Computed values

When monoclinic ordered HgAs₁.₅P₀.₅ [P2₁] (temperature: 300) is calculated with r²SCAN, the largest principal value of the r2SCAN BTE lattice thermal conductivity tensor at 300 K is 0.92 W/(m·K), the κ_L (avg., isotopically pure, 300 K, r2SCAN-BTE) is 0.73 W/(m·K), the r2SCAN BTE 4ph share of heat-carrying phonon scattering at T = 300 K is 26.4 %, the κ-weighted median phonon MFP (r2SCAN, BTE, 300 K) is 50.9 nm, the lattice thermal conductivity along the a axis at 300 K from the Boltzmann transport equation with r2SCAN is 0.57 W/(m·K) and the component of the lattice thermal conductivity tensor along b at 300 K (DFT-r2SCAN, BTE) is 0.92 W/(m·K). We ran HSE03 on HfCrAs [P-62m] and found that its average volume per atom is 15.3 Å³ per atom.